{"formula": "trigonal C1 Ga1 Mn1 Ti1", "sg": "P-3m1, no. 164", "xc": "r²SCAN", "energy above the hull (EAH) [meV atom⁻¹]": 105, "E_coh [eV per atom]": 5.09, "DOS(E_F) [per eV per atom]": 0.26, "unrenormalised electronic heat capacity coefficient [mJ/(mol K²)]": 2.44, "mass per unit volume [g/cm³]": 6.11}
{"formula": "orthorhombic Ba4 O1 Zn1", "sg": "Cmcm, no. 63", "xc": "r²SCAN", "energy above the hull (EAH) [meV atom⁻¹]": 48, "E_coh [eV per atom]": 3.03, "DOS(E_F) [per eV per atom]": 0.57, "unrenormalised electronic heat capacity coefficient [mJ/(mol K²)]": 8.10, "mass per unit volume [g/cm³]": 3.89}
{"formula": "tetragonal Mg1 Rh2 Si2", "sg": "I4/mmm, no. 139", "xc": "r²SCAN", "energy above the hull (EAH) [meV atom⁻¹]": 33, "E_coh [eV per atom]": 5.14, "DOS(E_F) [per eV per atom]": 0.35, "unrenormalised electronic heat capacity coefficient [mJ/(mol K²)]": 4.10, "mass per unit volume [g/cm³]": 6.12}
{"formula": "Mn24Co5", "sg": "P1", "xc": "r²SCAN", "energy above the hull (EAH) [meV atom⁻¹]": 201, "E_coh [eV per atom]": 3.40, "DOS(E_F) [per eV per atom]": 0.57, "unrenormalised electronic heat capacity coefficient [mJ/(mol K²)]": 38.9, "mass per unit volume [g/cm³]": 6.91}
{"formula": "triclinic Cu1 Ga2 S3 Se1", "sg": "P1, no. 1", "xc": "r²SCAN", "energy above the hull (EAH) [meV atom⁻¹]": 83, "E_coh [eV per atom]": 3.60, "DOS(E_F) [per eV per atom]": 0.49, "unrenormalised electronic heat capacity coefficient [mJ/(mol K²)]": 7.98, "mass per unit volume [g/cm³]": 4.23}
{"formula": "CaRhB", "sg": "P4/nmm", "xc": "r2SCAN+rVV10", "energy above the hull (EAH) [meV atom⁻¹]": 51, "E_coh [eV per atom]": 5.29, "DOS(E_F) [per eV per atom]": 0.17, "unrenormalised electronic heat capacity coefficient [mJ/(mol K²)]": 1.20, "mass per unit volume [g/cm³]": 4.38}
{"formula": "hexagonal Ba3 Hf1 Ir2 O9", "sg": "P63/mmc, no. 194", "xc": "r²SCAN", "energy above the hull (EAH) [meV atom⁻¹]": 0.0, "E_coh [eV per atom]": 5.94, "DOS(E_F) [per eV per atom]": 0.05, "unrenormalised electronic heat capacity coefficient [mJ/(mol K²)]": 1.8, "mass per unit volume [g/cm³]": 8.94, "ΔH_f (incl. SOC) [eV per atom]": -2.474}
{"formula": "tetragonal Ag1 Al2 Cr1 Ir2 Ti2", "sg": "P-4m2, no. 115", "xc": "r²SCAN", "energy above the hull (EAH) [meV atom⁻¹]": 78, "E_coh [eV per atom]": 5.29, "DOS(E_F) [per eV per atom]": 0.43, "unrenormalised electronic heat capacity coefficient [mJ/(mol K²)]": 8.16, "mass per unit volume [g/cm³]": 9.93, "ΔH_f (incl. SOC) [eV per atom]": -0.640}
{"formula": "tetragonal Al2 Co3 Fe1", "sg": "P4/mmm, no. 123", "xc": "r²SCAN", "energy above the hull (EAH) [meV atom⁻¹]": 22, "E_coh [eV per atom]": 4.76, "DOS(E_F) [per eV per atom]": 0.22, "unrenormalised electronic heat capacity coefficient [mJ/(mol K²)]": 3.06, "mass per unit volume [g/cm³]": 6.95}
{"formula": "tetragonal Au1 La2 Pt2", "sg": "P4/mbm, no. 127", "xc": "r²SCAN", "energy above the hull (EAH) [meV atom⁻¹]": 3, "E_coh [eV per atom]": 5.66, "DOS(E_F) [per eV per atom]": 0.68, "unrenormalised electronic heat capacity coefficient [mJ/(mol K²)]": 8.00, "mass per unit volume [g/cm³]": 11.99, "ΔH_f (incl. SOC) [eV per atom]": -1.089}
{"formula": "tetragonal Au13 Mg3", "sg": "P4mm, no. 99", "xc": "r²SCAN", "energy above the hull (EAH) [meV atom⁻¹]": 6, "E_coh [eV per atom]": 3.41, "DOS(E_F) [per eV per atom]": 0.25, "unrenormalised electronic heat capacity coefficient [mJ/(mol K²)]": 9.4, "mass per unit volume [g/cm³]": 15.77, "ΔH_f (incl. SOC) [eV per atom]": -0.313}
{"formula": "ZrCoSi3", "sg": "Cmmm", "xc": "r²SCAN", "energy above the hull (EAH) [meV atom⁻¹]": 17, "E_coh [eV per atom]": 5.50, "DOS(E_F) [per eV per atom]": 0.30, "unrenormalised electronic heat capacity coefficient [mJ/(mol K²)]": 3.55, "mass per unit volume [g/cm³]": 5.24}
{"formula": "Y2Pt3AgGa4", "sg": "P-4m2", "xc": "r²SCAN", "energy above the hull (EAH) [meV atom⁻¹]": 45, "E_coh [eV per atom]": 4.84, "DOS(E_F) [per eV per atom]": 0.48, "unrenormalised electronic heat capacity coefficient [mJ/(mol K²)]": 11.4, "mass per unit volume [g/cm³]": 10.23, "ΔH_f (incl. SOC) [eV per atom]": -0.881}
{"formula": "orthorhombic Au7 Ba1 Ge2", "sg": "Cmmm, no. 65", "xc": "r²SCAN", "energy above the hull (EAH) [meV atom⁻¹]": 70, "E_coh [eV per atom]": 3.61, "DOS(E_F) [per eV per atom]": 0.27, "unrenormalised electronic heat capacity coefficient [mJ/(mol K²)]": 6.4, "mass per unit volume [g/cm³]": 11.96, "ΔH_f (incl. SOC) [eV per atom]": -0.236}
{"formula": "tetragonal Au1 La1 Pt1 Si2", "sg": "P4/nmm, no. 129", "xc": "r²SCAN", "energy above the hull (EAH) [meV atom⁻¹]": 0.0, "E_coh [eV per atom]": 5.47, "DOS(E_F) [per eV per atom]": 0.29, "unrenormalised electronic heat capacity coefficient [mJ/(mol K²)]": 3.45, "mass per unit volume [g/cm³]": 10.31, "ΔH_f (incl. SOC) [eV per atom]": -1.010}
{"formula": "V3Rh", "sg": "Pm-3n", "xc": "r²SCAN", "energy above the hull (EAH) [meV atom⁻¹]": 0.0, "E_coh [eV per atom]": 5.23, "DOS(E_F) [per eV per atom]": 0.50, "unrenormalised electronic heat capacity coefficient [mJ/(mol K²)]": 4.72, "mass per unit volume [g/cm³]": 7.94, "experiment": "Sommerfeld coefficient = 10.04 mJ/(mol K²)"}
{"formula": "orthorhombic Au3 Pd1 Y2", "sg": "Pmm2, no. 25", "xc": "r²SCAN", "energy above the hull (EAH) [meV atom⁻¹]": 102, "E_coh [eV per atom]": 4.59, "DOS(E_F) [per eV per atom]": 0.52, "unrenormalised electronic heat capacity coefficient [mJ/(mol K²)]": 7.32, "mass per unit volume [g/cm³]": 11.19, "ΔH_f (incl. SOC) [eV per atom]": -0.834}
{"formula": "orthorhombic Ca1 Pt5 Si2", "sg": "Immm, no. 71", "xc": "r²SCAN", "energy above the hull (EAH) [meV atom⁻¹]": 48, "E_coh [eV per atom]": 5.86, "DOS(E_F) [per eV per atom]": 0.31, "unrenormalised electronic heat capacity coefficient [mJ/(mol K²)]": 5.84, "mass per unit volume [g/cm³]": 13.43, "ΔH_f (incl. SOC) [eV per atom]": -0.856}
{"formula": "tetragonal Ba5 Sn3", "sg": "I4/mcm, no. 140", "xc": "r²SCAN", "energy above the hull (EAH) [meV atom⁻¹]": 16, "E_coh [eV per atom]": 3.27, "DOS(E_F) [per eV per atom]": 0.21, "unrenormalised electronic heat capacity coefficient [mJ/(mol K²)]": 3.92, "mass per unit volume [g/cm³]": 4.90, "ΔH_f (incl. SOC) [eV per atom]": -0.776}
{"formula": "orthorhombic Cu2 Sc1 Y1", "sg": "Amm2, no. 38", "xc": "r²SCAN", "energy above the hull (EAH) [meV atom⁻¹]": 46, "E_coh [eV per atom]": 4.19, "DOS(E_F) [per eV per atom]": 0.87, "unrenormalised electronic heat capacity coefficient [mJ/(mol K²)]": 8.20, "mass per unit volume [g/cm³]": 5.53}
{"formula": "tetragonal Cu1 Ge4 Sr2 Zn3", "sg": "P-4m2, no. 115", "xc": "r²SCAN", "energy above the hull (EAH) [meV atom⁻¹]": 28, "E_coh [eV per atom]": 3.14, "DOS(E_F) [per eV per atom]": 0.27, "unrenormalised electronic heat capacity coefficient [mJ/(mol K²)]": 6.3, "mass per unit volume [g/cm³]": 6.11}
{"formula": "rhombohedral Cu1 Ni8 Y3", "sg": "R3m, no. 160", "xc": "r²SCAN", "energy above the hull (EAH) [meV atom⁻¹]": 33, "E_coh [eV per atom]": 4.77, "DOS(E_F) [per eV per atom]": 0.67, "unrenormalised electronic heat capacity coefficient [mJ/(mol K²)]": 19.0, "mass per unit volume [g/cm³]": 7.82}
{"formula": "monoclinic Al3 Pt2 Sc2 Si1", "sg": "Cm, no. 8", "xc": "r²SCAN", "energy above the hull (EAH) [meV atom⁻¹]": 36, "E_coh [eV per atom]": 5.39, "DOS(E_F) [per eV per atom]": 0.24, "unrenormalised electronic heat capacity coefficient [mJ/(mol K²)]": 4.48, "mass per unit volume [g/cm³]": 7.30, "ΔH_f (incl. SOC) [eV per atom]": -1.029}
{"formula": "Ba2ScZrS6", "sg": "P21/c", "xc": "r2SCAN+rVV10", "energy above the hull (EAH) [meV atom⁻¹]": 88, "E_coh [eV per atom]": 5.38, "DOS(E_F) [per eV per atom]": 0.79, "unrenormalised electronic heat capacity coefficient [mJ/(mol K²)]": 18.6, "mass per unit volume [g/cm³]": 4.03}
{"formula": "cubic Nb15 Ti1", "sg": "Pm-3m, no. 221", "xc": "r²SCAN", "energy above the hull (EAH) [meV atom⁻¹]": 9, "E_coh [eV per atom]": 6.31, "DOS(E_F) [per eV per atom]": 1.43, "unrenormalised electronic heat capacity coefficient [mJ/(mol K²)]": 53.9, "mass per unit volume [g/cm³]": 8.32}
{"formula": "Zr3Pd4Zn4", "sg": "Immm", "xc": "r²SCAN", "energy above the hull (EAH) [meV atom⁻¹]": 85, "E_coh [eV per atom]": 4.10, "DOS(E_F) [per eV per atom]": 0.65, "unrenormalised electronic heat capacity coefficient [mJ/(mol K²)]": 16.9, "mass per unit volume [g/cm³]": 8.86}
{"formula": "trigonal Al8 Sc1 Y3", "sg": "P3m1, no. 156", "xc": "r²SCAN", "energy above the hull (EAH) [meV atom⁻¹]": 20, "E_coh [eV per atom]": 4.31, "DOS(E_F) [per eV per atom]": 0.57, "unrenormalised electronic heat capacity coefficient [mJ/(mol K²)]": 16.1, "mass per unit volume [g/cm³]": 3.71}
{"formula": "FeCo6", "sg": "C2/m", "xc": "r²SCAN", "energy above the hull (EAH) [meV atom⁻¹]": 6, "E_coh [eV per atom]": 4.77, "DOS(E_F) [per eV per atom]": 0.86, "unrenormalised electronic heat capacity coefficient [mJ/(mol K²)]": 14.14, "mass per unit volume [g/cm³]": 8.76}
{"formula": "Ti3SnC2 MAX phase", "xc": "r²SCAN", "energy above the hull (EAH) [meV atom⁻¹]": 0.0, "E_coh [eV per atom]": 6.32, "DOS(E_F) [per eV per atom]": 0.33, "unrenormalised electronic heat capacity coefficient [mJ/(mol K²)]": 4.74, "mass per unit volume [g/cm³]": 5.97, "ΔH_f (incl. SOC) [eV per atom]": -0.892, "experiment": "density = 5.95 g/cm³ (theoretical density from lattice parameters)"}
{"formula": "tetragonal Ge1 Ni1 Ru1 V1", "sg": "I-4m2, no. 119", "xc": "r²SCAN", "energy above the hull (EAH) [meV atom⁻¹]": 61, "E_coh [eV per atom]": 5.19, "DOS(E_F) [per eV per atom]": 0.29, "unrenormalised electronic heat capacity coefficient [mJ/(mol K²)]": 2.72, "mass per unit volume [g/cm³]": 9.26}
{"formula": "Y6CN2", "sg": "C2/m", "xc": "r2SCAN+rVV10", "energy above the hull (EAH) [meV atom⁻¹]": 40, "E_coh [eV per atom]": 5.83, "DOS(E_F) [per eV per atom]": 0.47, "unrenormalised electronic heat capacity coefficient [mJ/(mol K²)]": 10.08, "mass per unit volume [g/cm³]": 4.89}
{"formula": "Mn3VS6", "sg": "R3", "xc": "r²SCAN", "energy above the hull (EAH) [meV atom⁻¹]": 43, "E_coh [eV per atom]": 4.16, "DOS(E_F) [per eV per atom]": 0.31, "unrenormalised electronic heat capacity coefficient [mJ/(mol K²)]": 7.3, "mass per unit volume [g/cm³]": 3.80}